DFT results

Q: What does r2SCAN give for CuAu4Zn2Sn (space group R-3m)?
A: The mean Bader charge (Cu) is 0.36 e, the mean Bader charge (Au) is -0.58 e, the mean Bader charge (Zn) is 0.63 e and the mean Bader charge (Sn) is 0.68 e.

Task: estimate the r2SCAN result for Nb$_{2}$Sr$_{4}$O$_{9}$ (space group No. 1).
Answer: mean Bader charge (Sr) 1.62 e, mean Bader charge (Nb) 2.71 e and mean Bader charge (O) -1.32 e

Task: estimate the r2SCAN result for Li2AcRhH8 (space group P-3m1).
Answer: mean Bader charge (Li) 0.89 e, mean Bader charge (Ac) 2.10 e, mean Bader charge (Rh) -0.07 e and mean Bader charge (H) -0.48 e

Task: estimate the r2SCAN result for SnZnAg$_{2}$Cl$_{6}$ (space group No. 146).
Answer: mean Bader charge (Ag) 0.63 e, mean Bader charge (Zn) 1.24 e, mean Bader charge (Sn) 1.36 e and mean Bader charge (Cl) -0.64 e

Q: What does r²SCAN+rVV10 give for Hf$_{2}$CsCl$_{9}$ (space group No. 13)?
A: The mean Bader charge (Cs) is 0.89 e, the mean Bader charge (Hf) is 2.46 e and the mean Bader charge (Cl) is -0.65 e.

Task: estimate the r²SCAN+rVV10 result for K3Ce2YS6 (space group C2/m).
Answer: mean Bader charge (K) 0.81 e, mean Bader charge (Ce) 1.88 e, mean Bader charge (Y) 2.04 e and mean Bader charge (S) -1.37 e

Q: What does r²SCAN+rVV10 give for H2SO5 (space group Pbca)?
A: The mean Bader charge (H) is 0.67 e, the mean Bader charge (S) is 3.96 e and the mean Bader charge (O) is -1.06 e.

Q: What does r2SCAN give for Ti2Co3In (space group P-3m1)?
A: The mean Bader charge (Ti) is 1.35 e, the mean Bader charge (Co) is -0.91 e and the mean Bader charge (In) is 0.02 e.